Calculated properties

When orthorhombic Nb$_{4}$SeS (No. 74) is calculated with rVV10, the unit cell volume is 457.9 Å³ and the number of formula units Z is 4. We ran PET-MAD-S 1.6 (machine-learned potential) on GeS2 (Pnnm) and found that its unit cell volume (Z = 2) is 131.3 Å³. When rhombohedral LiZnH$_{3}$ (No. 167) is calculated with r2SCAN, the unit cell volume (hexagonal axes) is 288.8 Å³, the number of atoms in the cell is 30 and the volume per atom is 9.626 Å³. We ran PET-OMat-S (machine-learned potential) on tetragonal ordered Ga$_{0.4}$Al$_{0.6}$N (No. 139) and found that its unit cell volume (20 atoms) is 179.0 Å³. We ran PW91 on Na2YTe2F (Cmmm) and found that its unit cell volume is 345.2 Å³ and its number of atoms in the cell is 12. When rhombohedral As$_{4}$Te$_{2}$S (No. 166) is calculated with r2SCAN+D3(BJ), the unit cell volume (hexagonal axes) is 514.9 Å³ and the number of atoms in the cell is 21. When β-Co is calculated with PBEsol, the unit cell volume is 41.63 Å³ and the number of atoms in the cell is 4. When tetragonal SrAu$_{2}$Ge$_{2}$ (No. 139) is calculated with PBEsol, the unit cell volume (10 atoms) is 216.5 Å³ and the volume per atom is 21.65 Å³. When MnRh3In2 (P-3m1) is calculated with r2SCAN, the unit cell volume is 94.08 Å³ and the number of atoms in the cell is 6. We ran r2SCAN+SOC on hexagonal BaSn$_{2}$ (No. 191) and found that its unit cell volume is 108.0 Å³, its number of atoms in the cell is 3 and its volume per atom is 36.00 Å³. When tetragonal RuWCN (No. 109) is calculated with PET-OMat-S (machine-learned potential), the unit cell volume is 172.8 Å³ and the number of formula units Z is 4. When rhombohedral Pd$_{2}$AuSi$_{4}$ (No. 166) is calculated with PET-OMAD-S (machine-learned potential), the unit cell volume (hexagonal axes, Z = 3) is 338.5 Å³.